We ran DFT (r2SCAN) on Zr3Al3C5 (R3m, #160) and found that its cell volume V (hexagonal axes) is 404.2 Å³ and its number of formula units Z is 3. When ordered CdSe0.75S0.25 (P-43m, #215) is calculated with DFT-PBEsol, the cell volume V (8 atoms) is 218.7 Å³. We ran PET-OMat-S (machine-learned potential) on AuNiS2 (R-3m) and found that its cell volume V (hexagonal axes) is 213.0 Å³ and its number of atoms in the cell is 12. When MAX-phase Ti2CGe is calculated with MACE-MPA-0 (machine-learned potential), the cell volume V (8 atoms) is 107.0 Å³ and the volume per atom is 13.37 Å³. When Ir2Tl5 (C2/c, #15) is calculated with PET-OMat-S (machine-learned potential), the cell volume V (Z = 4) is 688.4 Å³. We ran AM05 on TiPd2 (I4/mmm, #139) and found that its cell volume V (Z = 2) is 89.19 Å³. We ran hybrid DFT (HSE06) on Cd2SiO4 (I4/mmm, #139) and found that its cell volume V (14 atoms) is 145.7 Å³ and its volume per atom is 10.41 Å³. We ran DFT-PBE on W2CoNi (Pmmm, #47) and found that its cell volume V is 53.12 Å³ and its number of atoms in the cell is 4. When MgOsO3 (R-3c, #167) is calculated with DFT-PBE, the cell volume V (hexagonal axes) is 321.6 Å³ and the number of atoms in the cell is 30. We ran DFT-PBEsol on GaFe (Pm-3m) and found that its cell volume V (Z = 1) is 23.26 Å³ and its volume per atom is 11.63 Å³. We ran DFT (r2SCAN) on Cr4Mg2CAs (P-3m1, #164) (remark: doubtful) and found that its cell volume V is 123.8 Å³ and its number of formula units Z is 1. When Mn3Bi (Pmmn) is calculated with DFT (r2SCAN), the cell volume V is 167.0 Å³, the number of atoms in the cell is 8 and the volume per atom is 20.87 Å³. We ran BEEF-vdW on ordered HgGe0.5Si0.5P2 (I-4, #82) and found that its cell volume V (16 atoms) is 363.5 Å³ and its volume per atom is 22.72 Å³. When BaSO3 (P21/m, #11) is calculated with PBEsol+D3(BJ), the cell volume V (10 atoms) is 154.2 Å³. When Co8Sn (I4/mmm, #139) is calculated with r²SCAN+rVV10, the cell volume V is 210.7 Å³, the number of formula units Z is 2 and the volume per atom is 11.71 Å³. We ran MACE-MPA-0 (machine-learned potential) on Ba2Sn (Pnma, #62) and found that its cell volume V (12 atoms) is 521.2 Å³. When Ta4AuC2Sb (P-6m2) is calculated with DFT (r2SCAN), the cell volume V (Z = 1) is 122.3 Å³. We ran r²SCAN+rVV10 on Ti2Co3NiSi3Ge (P1, #1) and found that its cell volume V is 127.7 Å³, its number of atoms in the cell is 10 and its volume per atom is 12.77 Å³. When HgBe2Zn2STe4 (P1, #1) is calculated with SevenNet-0 (machine-learned potential), the cell volume V (Z = 2) is 514.0 Å³. When Pd4GeSi3 (Pm) is calculated with PET-MAD-S 1.6 (machine-learned potential), the cell volume V is 120.8 Å³ and the number of formula units Z is 1. When CsCdAuS2 (Cmme, #67) is calculated with revPBE+D3, the cell volume V is 555.4 Å³ and the number of atoms in the cell is 20. When SrNpTaO6 (P-31c, #163) is calculated with DFT (r2SCAN), the cell volume V (Z = 2) is 278.1 Å³ and the volume per atom is 15.45 Å³. When Ba3ZrTi2O9 (Pmm2, #25) is calculated with PET-OMat-S+D3(BJ) (machine-learned potential), the cell volume V (Z = 1) is 206.6 Å³ and the volume per atom is 13.77 Å³. When V3CN (Pnnm, #58) is calculated with DFT (r2SCAN), the cell volume V (20 atoms) is 197.8 Å³. When rock salt BaTe (Fm-3m, #225) is calculated with DFT-PBEsol, the cell volume V is 334.5 Å³ and the number of formula units Z is 4. We ran DFT-PBE on ZrO2 (I4/m, #87) and found that its cell volume V is 395.8 Å³ and its number of atoms in the cell is 24. When Ti2IrNiCu2Al2 (P-4m2, #115) is calculated with PET-OMat-S (machine-learned potential), the cell volume V is 109.6 Å³ and the number of formula units Z is 1. We ran DFT-PBEsol on SnGe3Se4 (Cmmm, #65) and found that its cell volume V is 362.2 Å³, its number of formula units Z is 2 and its volume per atom is 22.64 Å³. When CaScS2 (P4/mmm, #123) is calculated with TM, the cell volume V is 79.24 Å³ and the number of atoms in the cell is 4. We ran PET-OMAD-S (machine-learned potential) on ordered CaZnSi0.5Ge0.5 (P-6m2, #187) and found that its cell volume V is 123.9 Å³ and its number of atoms in the cell is 6. We ran DFT (r2SCAN) on Ni3Al5 (C2/m) and found that its cell volume V is 206.8 Å³, its number of atoms in the cell is 16 and its volume per atom is 12.92 Å³. When VWSi4 (P4/mmm, #123) is calculated with DFT-PBEsol, the cell volume V is 77.62 Å³, the number of atoms in the cell is 6 and the volume per atom is 12.94 Å³.